Formula	Symmetry	Method	Result
Zr2TiO	C2/c, monoclinic	DFT-r2SCAN	cell volume V (Z = 4) 265.1 Å³
FePt6Au	I4/mmm, tetragonal	DFT-PBEsol	cell volume V (Z = 2) 238.7 Å³; volume per atom 14.92 Å³
In8W7Se15S7	R3	r2SCANh	cell volume V (hexagonal axes, Z = 3) 2912 Å³
PtPdNi2Si4	Pm, monoclinic	CHGNet 0.3.0 (machine-learned potential)	cell volume V 109.3 Å³; number of atoms in the cell 8; volume per atom 13.66 Å³
Sc2InS	R-3m, rhombohedral	DFT-r2SCAN	cell volume V (hexagonal axes, 12 atoms) 250.6 Å³; volume per atom 20.88 Å³
Mg12InGa3	P4/mmm, tetragonal	DFT-r2SCAN	cell volume V 329.8 Å³; number of formula units Z 1
TiTaSi4	C2/m, monoclinic	DFT-PBE	cell volume V 353.2 Å³; number of atoms in the cell 24
tetragonal lithium indium oxide	-	r2SCAN+rVV10	cell volume V 171.8 Å³; number of formula units Z 4
CaHfO3	Cmcm	DFT-r2SCAN	cell volume V 248.6 Å³; number of atoms in the cell 20; volume per atom 12.43 Å³
PbZnSSe	P4/mmm, tetragonal	DFT-PBE	cell volume V 94.37 Å³; number of atoms in the cell 4
Ta2Te	P4/nmm, tetragonal	r2SCAN+D3(BJ)	cell volume V (Z = 2) 128.2 Å³
matlockite-type barium fluorochloride	P4/nmm, tetragonal	HSEsol	cell volume V (6 atoms) 135.2 Å³